Calculated properties

r²SCAN+U, with Eu²⁺ and U = 5 eV gives Eu2HF4 (No. 166) a r2SCAN+U energy of the lowest unoccupied 4f state of 15.2 eV and an energy position of the topmost occupied 4f state from r²SCAN+U of 4.6 eV.

r²SCAN+U, with Eu²⁺ and U = 5 eV predicts that europium telluride (No. 194) has a r2SCAN+U energy of the lowest unoccupied 4f state of 9.3 eV and an energy position of the topmost occupied 4f state from r²SCAN+U of -1.1 eV.

r²SCAN+U, with Eu²⁺ and U = 5 eV predicts that Sr3EuO4 (No. 12) has a r2SCAN+U energy of the lowest unoccupied 4f state of 12.7 eV and an energy position of the topmost occupied 4f state from r²SCAN+U of 2.2 eV.

r²SCAN+U, with Eu²⁺ and U = 5 eV predicts that EuSiF6 (No. 132) has a r2SCAN+U energy of the lowest unoccupied 4f state of 15.0 eV and an energy position of the topmost occupied 4f state from r²SCAN+U of 4.0 eV.

r²SCAN+U, with Eu²⁺ and U = 5 eV predicts that scheelite-type europium(II) tungstate has a r2SCAN+U energy of the lowest unoccupied 4f state of 13.6 eV and an energy position of the topmost occupied 4f state from r²SCAN+U of 2.9 eV.

r²SCAN+U, with Eu²⁺ and U = 5 eV predicts that Eu2BN2I (No. 166) has a r2SCAN+U energy of the lowest unoccupied 4f state of 11.2 eV and an energy position of the topmost occupied 4f state from r²SCAN+U of 1.0 eV.

r²SCAN+U, with Eu²⁺ and U = 5 eV gives Eu2MgH2O2 (No. 139) a r2SCAN+U energy of the lowest unoccupied 4f state of 11.6 eV and an energy position of the topmost occupied 4f state from r²SCAN+U of 1.2 eV.

r²SCAN+U, with Eu²⁺ and U = 5 eV predicts that Ca3EuN2I2 (No. 6) has a r2SCAN+U energy of the lowest unoccupied 4f state of 10.9 eV and an energy position of the topmost occupied 4f state from r²SCAN+U of 0.5 eV.